Calculated properties

Mg2BN2Br in C2/c by DFT (r2SCAN) -> hole mass (at 19° from [101]) 1.4 m_e, hole mass (along [10−1]) 1.6 m_e, hole mass (along b) 7.4 m_e
PtZn2Al6 in Immm by DFT (r2SCAN) -> nearest neighbours (Pt–Al) 2.53 Å, nearest neighbours (Zn–Al) 2.56 Å
Pb3V2O7 in I4/mmm by PBEsol+DMFT -> largest lasting moment of a d shell in the paramagnet 0.523 μB, largest instantaneous moment of a d shell 1.589 μB, mass enhancement of the quasiparticles 1.774
Ba2MgAs2 in Cmc21, free holes by r2SCAN + spin-orbit coupling (remark: The undoped crystal's own electrons and holes change the coefficient by 10 μV/K or more up to 10¹⁸ per cm³ at 900 K, and the second set's often at heavier doping and lower temperature too. Those values hang on the gap, and on giving electrons and holes the same relaxation time. r2SCAN usually makes a gap too narrow. HSE06 gives these bands a gap of 1.40 eV) -> highest power factor over relaxation time (300 K) 4.3 ×10¹⁰ W/(m K² s), highest power factor over relaxation time (600 K) 12 ×10¹⁰ W/(m K² s), highest power factor over relaxation time (900 K) 20 ×10¹⁰ W/(m K² s)
Cd2SeS in P3m1, vacant S site by hybrid DFT (HSE06) (remark: further charges may be stable) -> transition level above valence band (+2/0) 1.10 eV, transition level below conduction band (+2/0) 0.63 eV
LaZrCo2Ge2 in P-3m1 by DFT (r2SCAN) -> volume 18.4 Å³ per atom
Ga3AsSe3 in Cm by r2SCAN+rVV10 and r2SCAN (remark: signs depend on the cell's orientation) -> piezoelectric strain coefficient (d31) 0.6 pC/N, piezoelectric strain coefficient (d32) 1.2 pC/N, piezoelectric strain coefficient (d33) -0.3 pC/N, piezoelectric strain coefficient (d35) -1.2 pC/N
Sc2NiAuC in P4/mmm by DFT (r2SCAN) -> plasma frequency 4.47 eV, rms Fermi velocity 4.31 ×10⁵ m/s, resistivity times mean free path 11.6 ×10⁻¹⁶ Ω m², lowest plasma frequency 4.02 eV, highest plasma frequency 5.27 eV, resistivity times mean free path along best axis 9.07 ×10⁻¹⁶ Ω m²
iridium oxide (110) [P42/mnm] on top of Ag3Sn(001) [Pmmn] by r2SCAN+rVV10 -> work of separation 1.87 J/m², shortest distance across 2.22 Å, contact potential 1.59 eV
Ba2CrHfO6 in I4/mmm by r2SCAN+U shifted to the HSE06 gap -> refractive index at 589 nm (across c) 2.46, refractive index at 589 nm (along c) 2.18
Sc3Bi2 in R-3m by DFT (r2SCAN) -> lattice constant a 6.593 Å, lattice constant c 21.64 Å, density 6.761 g/cm³, mean distance to the nearest neighbour 2.972 Å
WPd7 in I4/mmm by DFT (r2SCAN) -> field gradient Vzz (W) -3.84 ×10²¹ V/m², field gradient's asymmetry (W) 0.00